ZnO(10-10) with a ScZn overlayer was studied in DFT-r2SCAN, where its interfacial energy per unit area (γ_int) equals -3.47 J/m².